Within r²SCAN, the 237Np Mössbauer resonance in Ce$_2$NpN$_4$ [Pbam, #55] is found to have a chemical isomer shift of neptunium with respect to NpAl$_2$ of -37 mm/s.